Computed values

- tenorite (copper(II) oxide): r2SCAN+U largest site-resolved magnetic moment 0.64 μ_B, saturation magnetization 0.00 T [observed: ordered moment = 0.65 μB (for Cu)]
- TiIn3Sc3Se8 in R-3m: PET-OMAD-S+D3(BJ) (machine-learned potential) elastic tensor component C44 34.73 GPa, ν_VRH 0.217, polycrystalline longitudinal sound velocity 3.903 km/s, vt (polycrystal) 2.346 km/s, Debye temperature from elastic constants 271.0 K
- KNiAl2(PO4)3·2H2O in C2/c: r2SCAN+U conduction-band density-of-states effective mass 23 m_0, effective density of states in the conduction band at 300 K 2.9e+21 cm⁻³, energy separation to the next conduction band of the same spin 0.00 eV, energy separation to the opposite-spin conduction band minimum 0.84 eV, hole effective mass mp* 10 m_0, hole DOS effective mass 6.6 m_0
- hexagonal AlN(11-20)/C-type Lu2O3(100) heterojunction: r2SCAN+rVV10 with HSE06 band edges valence band lineup (AlN measured from Lu2O3) 0.42 eV, conduction band lineup (AlN measured from Lu2O3) 0.35 eV